Computed values

| Crystal | Symmetry | Functional | ħω_p [eV] | Square root of the mean-square Fermi velocity [×10⁵ m/s] | λ × ρ<sub>0</sub> [×10⁻¹⁶ Ω m²] | Minimum unscreened plasma frequency [eV] | Maximum plasma frequency [eV] | Figure of merit ρλ along the optimal transport axis [×10⁻¹⁶ Ω m²] |
|---|---|---|---|---|---|---|---|---|
| Zr6CoPd2 | P-62m | r2SCAN meta-GGA | 2.94 | 2.92 | 17.8 | 2.17 | 4.08 | 9.63 |